{"compound": "LiKS", "space_group": "F-43m", "method": "DFT-PBEsol", "remark": "doubtful: the cell and its end members may not have kept one structure", "alloy formation enthalpy from the Fm-3m parent compounds Li2S and K2S [meV atom⁻¹]": 241.0}